Simulation summary

Interstitial Zn in Ni5B2 [C2/c] was studied in r²SCAN (remark: with one B atom pushed out of its site, with the framework broken), where its binding energy (BE) of one additional Zn atom equals -2.12 eV.